Calculated properties

According to PET-MAD-S 1.6 (machine-learned potential), Zr2Ta2Si3Ge (Pm) has a volume of the conventional unit cell of 138.3 Å³ and a number of atoms in the cell of 8.